crystal & space group & theory & result \\
\hline
RbMoSbO6 & Ima2 & r²SCAN & unit cell volume (Z = 4) 551.2 Å³; volume per atom 15.31 Å³ \\
PbK$_{2}$STe & P2$_{1}$/m & GGA-PBEsol & unit cell volume (Z = 2) 379.9 Å³; volume per atom 37.99 Å³ \\
TaTiO$_{4}$ & Cmmm & GGA-PBE & unit cell volume 137.5 Å³; number of formula units Z 2 \\
FeVSc$_{2}$O$_{6}$ & P2$_{1}$/c & MACE-MPA-0 (machine-learned potential) & unit cell volume 215.6 Å³; number of formula units Z 2 \\
Mg3Te2Se & Immm & MS-B86bl & volume of the unit cell 297.0 Å³; number of formula units Z 2 \\
CaLaMnO4 & P4/nmm & r2SCAN+U+rVV10 & unit-cell volume 179.6 Å³; number of atoms in the cell 14 \\
Al4SbPS3 & P-6m2 & PET-OMAD-S (machine-learned potential) & conventional cell volume 183.5 Å³; number of formula units Z 1 \\
Fe$_{2}$BaSi$_{2}$O$_{8}$ & P-3 & GGA-PBEsol & unit cell volume (Z = 1) 200.5 Å³; volume per atom 15.42 Å³ \\
CaF2 & Fm-3m & GGA-PBEsol & cell volume V 159.2 Å³; number of formula units Z 4 \\
filled skutterudite Ru$_{4}$LaSb$_{12}$ & - & B3LYP & unit cell volume (Z = 2) 842.9 Å³ \\
GaIn$_{5}$Zn$_{6}$As$_{6}$Te$_{6}$ & Pm & r2SCAN+rVV10 & unit cell volume 662.6 Å³; number of formula units Z 1 \\
skutterudite Os$_{4}$CeP$_{12}$ & - & r²SCAN & cell volume 529.4 Å³; number of formula units Z 2 \\